Computed values

When CdZn3Hg2S5Se [Cm] is calculated with r²SCAN (remark: without LO-TO splitting), the ω_max(Γ) is 319 1/cm. When LaAg2GaS4 [I-4] is calculated with MACE-MPA-0 (machine-learned potential) (remark: without LO-TO splitting), the ω_max(Γ) is 301 1/cm. We ran r2SCAN+rVV10 on hexagonal As1 Cs2 K1 [P63/mmc, No. 194] (remark: without LO-TO splitting) and found that its ω_max(Γ) is 128 1/cm. When Cs2AgTaSe4 [Fddd] is calculated with PBEsol (remark: without LO-TO splitting), the ω_max(Γ) is 279 1/cm. We ran PBEsol on tetragonal Al5 Co1 Gd1 [P4/mmm, No. 123] (remark: without LO-TO splitting) and found that its ω_max(Γ) is 382 1/cm. When cubic Ca2 Hg1 Pb1 [Fm-3m, No. 225] is calculated with r²SCAN (remark: without LO-TO splitting), the ω_max(Γ) is 164 1/cm. When cubic P4 Sn3 [P-43m, No. 215] is calculated with PBEsol (remark: without LO-TO splitting), the ω_max(Γ) is 307 1/cm. When cubic Eu2 O7 Sn2 [Fd-3m, No. 227] is calculated with r²SCAN (remark: without LO-TO splitting), the ω_max(Γ) is 723 1/cm. When tetragonal Hf1 O8 Ti1 Zr2 [P-42m, No. 111] (+0.5% biaxial strain in the (100) plane) is calculated with PBEsol (remark: without LO-TO splitting), the ω_max(Γ) is 723 1/cm. When rhombohedral Ag1 B1 S2 [R3c, No. 161] is calculated with r²SCAN (remark: without LO-TO splitting), the ω_max(Γ) is 961 1/cm. When rhombohedral Lu1 N2 Ti1 [R-3m, No. 166] is calculated with PET-MAD-S 1.6 (machine-learned potential) (remark: without LO-TO splitting), the ω_max(Γ) is 636 1/cm. We ran PET-MAD-S 1.6+D3(BJ) (machine-learned potential) on InAl3Sb2As2 [Cm] (-0.8% biaxial strain in the (010) plane) (remark: without LO-TO splitting) and found that its ω_max(Γ) is 367 1/cm. When orthorhombic Co1 Cu1 Ti1 W1 [Pmmm, No. 47] is calculated with HISS (remark: without LO-TO splitting), the ω_max(Γ) is 357 1/cm. When tetragonal In2 S1 Se2 [I41md, No. 109] is calculated with r2SCAN+rVV10 (remark: without LO-TO splitting), the ω_max(Γ) is 342 1/cm. When orthorhombic Ag1 Ba2 Bi1 O12 Ti4 [Amm2, No. 38] is calculated with r2SCANh (remark: without LO-TO splitting), the ω_max(Γ) is 841 1/cm. We ran r²SCAN on MnCoCd2 [P4/mmm] (remark: without LO-TO splitting) and found that its ω_max(Γ) is 211 1/cm. When monoclinic O8 P2 Rb1 V1 [C2/m, No. 12] is calculated with PBEsol (remark: without LO-TO splitting), the ω_max(Γ) is 1195 1/cm. When tetragonal Al1 Sn1 Zr2 [I4/mmm, No. 139] is calculated with HSE06 (remark: without LO-TO splitting), the ω_max(Γ) is 263 1/cm. We ran r²SCAN on rhombohedral Se3 Ti2 [R-3c, No. 167] (+0.5% biaxial strain in the (0001) plane) (remark: without LO-TO splitting) and found that its ω_max(Γ) is 318 1/cm. We ran r²SCAN on hexagonal Cu1 Sc1 Si1 [P63/mmc, No. 194] (+1.6% biaxial strain in the (0001) plane) (remark: without LO-TO splitting) and found that its ω_max(Γ) is 341 1/cm. We ran r²SCAN on orthorhombic C3 Hf1 Ta2 [Immm, No. 71] (remark: without LO-TO splitting) and found that its ω_max(Γ) is 652 1/cm. When stannite Cu2HgSnTe4 (+2.25% biaxial strain in the (001) plane) is calculated with SOGGA (remark: without LO-TO splitting), the ω_max(Γ) is 183 1/cm. We ran PBEsol on W2IrPt [Cmmm] (remark: without LO-TO splitting) and found that its ω_max(Γ) is 199 1/cm. When trigonal Cd1 I6 Sr2 [P-31m, No. 162] is calculated with MACE-MPA-0+D3(BJ) (machine-learned potential) (remark: without LO-TO splitting), the ω_max(Γ) is 127 1/cm. We ran PBEsol on orthorhombic Mn6 Mo1 Ti5 [Immm, No. 71] (remark: without LO-TO splitting) and found that its ω_max(Γ) is 334 1/cm. We ran PBEsol on tetragonal ordered SrSe0.5Te0.5 [P4/nmm, No. 129] (remark: without LO-TO splitting) and found that its ω_max(Γ) is 210 1/cm. When cubic Cl6 Fr2 Ga1 Tl1 [Fm-3m, No. 225] (on the lattice of Fr2TlInCl6) is calculated with r²SCAN (remark: without LO-TO splitting), the ω_max(Γ) is 269 1/cm. We ran HSE06 on ZrGaAl2 [I4/mmm] (remark: without LO-TO splitting) and found that its ω_max(Γ) is 297 1/cm. We ran LDA on L12 PtPd3 [Pm-3m, No. 221] (-1% biaxial strain in the (001) plane) (remark: without LO-TO splitting) and found that its ω_max(Γ) is 238 1/cm. We ran SG4 on tetragonal Cl1 Cs1 F1 [I4/mmm, No. 139] (remark: without LO-TO splitting) and found that its ω_max(Γ) is 408 1/cm. When HfTeH2 [R3m] is calculated with PBEsol (remark: without LO-TO splitting), the ω_max(Γ) is 1297 1/cm. We ran HSE03 on BaHgAsH [P4/nmm] (-1.5% biaxial strain in the (001) plane) (remark: without LO-TO splitting) and found that its ω_max(Γ) is 774 1/cm.